hexagonal Mg₂Tl (space group P-62m)
functional: DFT-r2SCAN
ΔE_f: -0.06 eV per atom